First-principles data

ZnTe by r2SCAN+rVV10 -> c_V(298 K) 0.249 kJ/(kg K)
RuCo2Ba3O9 [Cm] by r2SCAN+U -> c_V(298 K) 0.383 kJ/(kg K)
CdSeO4·H2O [P21/c] by DFT-r2SCAN -> c_V(298 K) 0.520 kJ/(kg K)
BiCs3O3 [P2_13] by r2SCAN+rVV10 -> c_V(298 K) 0.242 kJ/(kg K)
K2TeS3 [P2_1/c] by r2SCAN+rVV10 -> c_V(298 K) 0.465 kJ/(kg K)
FeMnLiF6 [P321] by r2SCAN+U -> c_V(298 K) 0.818 kJ/(kg K)
Cd2TeSe [P3m1] by r2SCAN+rVV10 -> c_V(298 K) 0.225 kJ/(kg K)
CuAsOSe [P21] by DFT-r2SCAN -> c_V(298 K) 0.377 kJ/(kg K)
YCrB2O6 [R-3] by r2SCAN+U -> c_V(298 K) 0.598 kJ/(kg K)
C6H8KN5O2 [C2/c] by r2SCAN+rVV10 -> c_V(298 K) 1.03 kJ/(kg K)
CsPO2F2 [Pnma] by DFT-r2SCAN -> c_V(298 K) 0.471 kJ/(kg K)
Sn2OCN2 [Pccn] by DFT-r2SCAN -> c_V(298 K) 0.382 kJ/(kg K)
SrSi6N8 [Imm2] by DFT-r2SCAN -> c_V(298 K) 0.587 kJ/(kg K)
calciotantite (Ta4CaO11) by DFT-r2SCAN -> c_V(298 K) 0.318 kJ/(kg K)
huntite-type DyAl3B4O12 by DFT-r2SCAN -> c_V(298 K) 0.606 kJ/(kg K)
AuLiS [Fddd] by DFT-r2SCAN -> c_V(298 K) 0.288 kJ/(kg K)
SnAu2Cs2S4 [Fddd] by r2SCAN+rVV10 -> c_V(298 K) 0.231 kJ/(kg K)
SnAuAgBaSe4 [C2] by r2SCAN+rVV10 -> c_V(298 K) 0.220 kJ/(kg K)
CdNa4P2 [R-3m] by r2SCAN+rVV10 -> c_V(298 K) 0.617 kJ/(kg K)
AlNiGd3S7 [P6_3] by DFT-r2SCAN -> c_V(298 K) 0.347 kJ/(kg K)
MgH4S2I2 [Cmm2] by r2SCAN+rVV10 -> c_V(298 K) 0.463 kJ/(kg K)
TiGeO4 [I-4m2] by DFT-r2SCAN -> c_V(298 K) 0.572 kJ/(kg K)
Mg3P2 [Ia-3] by DFT-r2SCAN -> c_V(298 K) 0.815 kJ/(kg K)
V2BaSiO8 [P-3] by DFT-r2SCAN -> c_V(298 K) 0.529 kJ/(kg K)